Computed values

When tetragonal GePb₄Si (P4/mmm) is calculated with GGA-PBE, the volume of the unit cell is 184.6 Å³, the number of atoms in the cell is 6 and the volume per atom is 30.76 Å³.
When monoclinic C₁₆H₁₆O₅ (C2) is calculated with r2SCAN+rVV10, the volume of the conventional unit cell (Z = 4) is 1240 Å³.
When VCrP2Se8 (C2) is calculated with rVV10, the unit cell volume (24 atoms) is 579.8 Å³.
We ran MACE-MPA-0 (machine-learned potential) on tetragonal NbO₄V (I4̄m2) and found that its unit cell volume (Z = 2) is 154.8 Å³.
We ran r²SCAN on orthorhombic Cr₂NbO₈Sb (Imm2) and found that its unit-cell volume is 260.4 Å³ and its number of formula units Z is 2.
When orthorhombic Ta₃W (Immm) is calculated with GGA-PBEsol, the unit cell volume (Z = 2) is 136.4 Å³ and the volume per atom is 17.05 Å³.
When monoclinic GeSi₇Y₈ (C2) is calculated with r²SCAN, the unit cell volume is 699.5 Å³ and the number of formula units Z is 2.
We ran r²SCAN on hexagonal LaPd₃Pt₂ (P6/mmm) and found that its volume of the conventional unit cell is 111.4 Å³, its number of formula units Z is 1 and its volume per atom is 18.57 Å³.
When Si3GeGa2 (F222) is calculated with GGA-PBE, the conventional cell volume is 414.8 Å³ and the number of formula units Z is 4.
We ran r2SCAN+SOC on orthorhombic Mo₂N₂TiV (Imm2) and found that its unit-cell volume is 137.2 Å³ and its number of atoms in the cell is 12.
When rhombohedral Al₂BaO₆Zr (R32) is calculated with r²SCAN, the unit cell volume (hexagonal axes, 30 atoms) is 325.4 Å³.
When tetragonal MoRh₃Ti₄ (P4/mmm) is calculated with PET-OMat-S (machine-learned potential), the unit-cell volume is 121.4 Å³, the number of formula units Z is 1 and the volume per atom is 15.17 Å³.
We ran SCAN+rVV10 on K5AuO2Se (P4/mmm) and found that its unit cell volume is 248.6 Å³, its number of atoms in the cell is 9 and its volume per atom is 27.62 Å³.
When W4Ti (R-3m) is calculated with EAM (force field), the unit-cell volume (hexagonal axes) is 243.8 Å³ and the number of formula units Z is 3.
We ran r²SCAN on Ni2B (Fm-3m) and found that its unit-cell volume is 111.7 Å³ and its number of atoms in the cell is 12.
We ran GGA-PBE on trigonal Al₂Si₂Y (P3̄m1) and found that its volume of the conventional unit cell is 100.7 Å³, its number of atoms in the cell is 5 and its volume per atom is 20.13 Å³.
When orthorhombic BCV₂ (Amm2) is calculated with rev-vdW-DF2, the unit-cell volume (8 atoms) is 69.03 Å³ and the volume per atom is 8.629 Å³.
We ran r2SCAN+rVV10 on Y5HfN6 (C2/m) and found that its conventional cell volume is 333.6 Å³ and its number of formula units Z is 2.
We ran r²SCAN on monoclinic Mn₃Ni₄Zr₂ (C2/m) and found that its cell volume is 250.0 Å³ and its number of formula units Z is 2.
We ran r²SCAN on rhombohedral PSY₂ (R3̄m) and found that its unit-cell volume (hexagonal axes) is 265.0 Å³, its number of formula units Z is 3 and its volume per atom is 22.08 Å³.
We ran r2SCAN+U on triclinic AsCaFeO₅ (P1̄) and found that its unit-cell volume is 194.1 Å³, its number of formula units Z is 2 and its volume per atom is 12.13 Å³.
We ran r²SCAN on orthorhombic I₄Na₂Sn (Cmmm) and found that its cell volume is 540.6 Å³ and its number of atoms in the cell is 14.
When monoclinic B₂BaO₅Zn (C2) is calculated with HSE, the unit cell volume (Z = 2) is 240.7 Å³.
We ran r2SCAN+D3(BJ)-ATM on orthorhombic C₁₀H₆As₄O₄ (Fmmm) and found that its cell volume (96 atoms) is 1432 Å³ and its volume per atom is 14.91 Å³.
When tetragonal CuFe₂Ru₉ (P4/mmm) is calculated with GGA-PBEsol, the cell volume V (12 atoms) is 153.0 Å³ and the volume per atom is 12.75 Å³.
We ran GGA-PBEsol on trigonal Al₅As₄Bi₂In (P3m1) and found that its cell volume V is 316.4 Å³ and its number of formula units Z is 1.
When tetragonal CrO₂ (chromium dioxide) (P4₂nm) is calculated with PET-OMat-S (machine-learned potential) (remark: not the ground state), the cell volume is 59.92 Å³ and the number of atoms in the cell is 6.
When rhombohedral Ga₂In₂S₃Se (R3m) is calculated with rev-vdW-DF2, the unit-cell volume (hexagonal axes) is 601.2 Å³ and the number of formula units Z is 3.
We ran r²SCAN on Sn3Ge5 (P-43m) and found that its unit cell volume is 218.0 Å³ and its number of formula units Z is 1.
When TiGa3 (Pm-3m) is calculated with MACE-MPA-0 (machine-learned potential), the cell volume V is 62.69 Å³ and the number of formula units Z is 1.
We ran GGA-PBE on orthorhombic MgIn₂S₄ (magnesium indium sulfide) (Imma) and found that its conventional cell volume is 609.3 Å³, its number of atoms in the cell is 28 and its volume per atom is 21.76 Å³.
We ran r²SCAN on monoclinic Co₂Hf₂N₅Nb (C2/m) and found that its volume of the conventional unit cell is 213.8 Å³ and its number of formula units Z is 2.